{"formula": "HgGaCl₃", "sg": "No. 4", "xc": "r2SCAN+rVV10", "B0 [GPa]": 16}
{"formula": "Sr₂ZnP₂", "sg": "No. 72", "case": "Li_Zn center", "xc": "DD-RSH-CAM", "transition level ε(0/−) measured from the VBM [eV]": 0.02, "transition level ε(0/−) measured down from the CBM [eV]": 1.59}
{"formula": "Mn2P2S7", "sg": "C2", "case": "at 600 K", "xc": "DFT-r2SCAN", "100 × F_cubic/F_harmonic at classical thermal displacements": 24, "100 × τ_4ph⁻¹/τ_total⁻¹ for heat-carrying modes": 26, "100 × κC/(κP + κC)": 19}
{"formula": "Y₃AlO", "sg": "No. 221", "xc": "DFT (LDA)", "average DOS within approximately ±0.2 eV of the Fermi level [states/eV per atom]": 0.522}
{"formula": "Hf₂TiSiO₈", "sg": "No. 35", "xc": "DFT (LDA)", "calculated minimum direct band gap [eV]": 2.021}
{"formula": "scandium antimonide", "sg": "No. 194", "xc": "DFT-r2SCAN", "ρλ product along [001] [10⁻¹⁶ Ω m²]": 74.59}
{"formula": "Yb₃O₄Br", "sg": "No. 63", "xc": "r2SCAN shifted to the HSE06 gap", "refractive index for 589 nm light polarised parallel to the a-axis": 1.89, "refractive index for 589 nm light polarised parallel to the b-axis": 1.86, "nc(589 nm)": 1.91}
{"formula": "ZrRhGe₂", "sg": "No. 55", "xc": "DFT-r2SCAN", "formation energy [eV/atom]": -0.75}
{"formula": "Hg₃WO₄", "sg": "No. 15", "case": "temperature: 600, bands: hse06, carriers: holes, doping: 19", "xc": "perturbation theory (r2SCAN+U)", "high-frequency dielectric constant ε∞ used in the AMSET calculation": 7.2}
{"formula": "Zr₃Co₂Zn", "sg": "No. 123", "case": "neutral Co_Zr center (next to 8 Co and 6 Zr), supercell of 24 atoms", "xc": "HISS", "spin polarization P close to the Fermi level [%]": 41.57, "largest local magnetic moment (spin contribution) [μB]": 2.497}
{"formula": "Mg₇Se₆Te", "sg": "No. 160", "xc": "DFT-r2SCAN", "formation energy [eV/atom]": -1.40}
{"formula": "amorphous La0.6Ta0.4O1.16N0.5 on 4H-SiC", "xc": "r2SCAN with hybrid band edges", "remark": "a learned potential made the glass", "Ev(4H-SiC) - Ev(La₀.₆Ta₀.₄O₁.₁₆N₀.₅) [eV]": 1.071}
{"formula": "LaCu₂Al₂", "sg": "No. 139", "xc": "DFT-r2SCAN", "5d-projected electron count per La site in the occupied bands": 2.3, "occupied La 5d band centre relative to EF [eV]": -2.01, "4f-projected electron count per La site in the occupied bands": 0.1, "occupied La 4f band centre relative to EF [eV]": -1.74, "3d-projected electron count per Cu site in the occupied bands": 9.7, "occupied Cu 3d band centre relative to EF [eV]": -3.26}
{"formula": "Ba₆Bi₂SbP", "sg": "No. 14", "xc": "r2SCAN+rVV10", "5p-projected electron count per Ba site in the occupied bands": 6.0, "VBM-referenced center of mass of the occupied Ba 5p partial DOS [eV]": -13.29, "6s-projected electron count per Bi site in the occupied bands": 1.9, "VBM-referenced center of mass of the occupied Bi 6s partial DOS [eV]": -9.19, "6p-projected electron count per Bi site in the occupied bands": 4.9, "VBM-referenced center of mass of the occupied Bi 6p partial DOS [eV]": -0.64}
{"formula": "copper(II) molybdate", "sg": "No. 14", "xc": "DFT-HSE06", "calculated Eg^dir [eV]": 3.77}
{"formula": "Y₂Sc₂BiP", "sg": "No. 107", "xc": "DFT-r2SCAN", "electric field gradient (EFG) Vzz at scandium nuclei [×10²¹ V/m²]": -2.57, "asymmetry parameter η of the Sc EFG tensor": 0.01, "absolute value of eQV_zz/h at the scandium nucleus [MHz]": 13.7, "maximum scandium nuclear quadrupole resonance (NQR) frequency [MHz]": 2.93, "electric field gradient (EFG) Vzz at bismuth nuclei [×10²¹ V/m²]": 11.4, "asymmetry parameter η of the Bi EFG tensor": 0.00}
{"formula": "Y₂Ag₃GeTe₆", "sg": "No. 12", "xc": "r2SCAN+rVV10", "Drude plasma frequency [eV]": 2.14, "rms Fermi velocity ⟨v_F²⟩^(1/2) [×10⁵ m/s]": 3.74, "resistivity–mean free path product (ρλ) [×10⁻¹⁶ Ω m²]": 45.0, "smallest principal plasma frequency [eV]": 1.19, "maximum plasma frequency [eV]": 2.51, "electrical resistivity times electron mean free path (ρ·λ) for transport along the best axis [×10⁻¹⁶ Ω m²]": 33.8}
{"formula": "Na2BaTa2O7", "sg": "I4/mmm", "xc": "DFT-r2SCAN", "E(VB) − E(VB−1) [eV]": 0.00}
{"formula": "GdAl₂₂O₃₄", "sg": "No. 2", "case": "(001) slab, terminated by a half layer of GdO₂ over 2 Al, from the bulk band edges", "xc": "DFT-r2SCAN", "surface ionization potential (IP) [eV]": 3.25}
{"formula": "Rb₃Na₂I₃Cl₂", "sg": "No. 139", "xc": "r2SCAN+rVV10", "effective mass of conduction electrons within the a–b plane [m0]": 0.38, "electron effective mass along the c axis [m0]": 0.37}
{"formula": "Ag2BeSnS4", "sg": "I-4", "xc": "DFT-r2SCAN", "energy above hull (E_hull) [meV/atom]": 2, "energy of cohesion [eV/atom]": 3.62, "D_calc [g/cm³]": 4.62, "formation energy per atom including spin-orbit coupling [eV/atom]": -0.542}
{"formula": "Ti2IrPd5", "sg": "Pbam", "xc": "DFT-r2SCAN", "absorptive part of the interband relative permittivity at 0.5 eV": 20, "absorptive part of the interband relative permittivity at 0.75 eV": 22, "absorptive part of the interband relative permittivity at 1 eV": 29, "absorptive part of the interband relative permittivity at 1.25 eV": 40, "absorptive part of the interband relative permittivity at 1.5 eV": 46, "absorptive part of the interband relative permittivity at 2 eV": 47}
{"formula": "PdSnSe₄", "sg": "No. 12", "xc": "r2SCAN+rVV10", "energy above hull (E_hull) [meV/atom]": 0.0, "energy of cohesion [eV/atom]": 3.51, "D_calc [g/cm³]": 6.41, "formation energy per atom including spin-orbit coupling [eV/atom]": -0.384}
{"formula": "δ-yttrium(III) sulfide", "case": "conduction electrons", "xc": "r2SCAN with spin–orbit coupling", "peak relaxation-time-normalized power factor at 300 K [×10¹⁰ W/(m K² s)]": 3.3, "peak relaxation-time-normalized power factor at 600 K [×10¹⁰ W/(m K² s)]": 8.3, "peak relaxation-time-normalized power factor at 900 K [×10¹⁰ W/(m K² s)]": 14}
{"formula": "GaAl₂P₃", "sg": "No. 119", "case": "external pressure of 1 GPa", "xc": "DFT-r2SCAN", "volume strain εV [%]": -1.064}
{"formula": "aluminum monotelluride", "sg": "No. 42", "xc": "r2SCAN+rVV10", "effective mass of holes in the b direction [m0]": 0.18, "hole effective mass along a [m0]": 1.3, "hole effective mass along the c axis [m0]": 2.7}
{"formula": "zinc-blende aluminium phosphide", "experimental value": "bulk modulus = 95 GPa", "xc": "DFT-r2SCAN", "dE_g/dP [meV/GPa]": -19.8, "calculated ∂Eg/∂(ln V) [eV]": 1.79, "calculated dE_g^dir/d ln V [eV]": -9.16, "bulk modulus [GPa]": 90.4}
{"formula": "Mo₃S₄", "sg": "No. 2", "xc": "DFT-r2SCAN", "max. atomic-sphere spin moment ms [μB]": 0.28}
{"formula": "RbAgGeF₆", "sg": "No. 149", "xc": "DFT-HSE06", "calculated Eg^dir [eV]": 5.00, "calculated E_gap with SO coupling [eV]": 4.87, "calculated minimum direct band gap with spin-orbit coupling [eV]": 4.87}
{"formula": "FeCoPd₄", "sg": "No. 12", "xc": "DFT-r2SCAN", "d(log moment)/d(log volume)": 0.08, "bulk modulus [GPa]": 179}
{"formula": "PbLuCuSe₃", "sg": "No. 63", "xc": "DFT-r2SCAN", "formation energy [eV/atom]": -1.14}
{"formula": "RbAgSnCl6", "sg": "P312", "case": "on the lattice of CsAgSnCl6", "xc": "DFT-PBEsol", "lowest zone-centre optic mode frequency (negative when imaginary) [1/cm]": 25.98}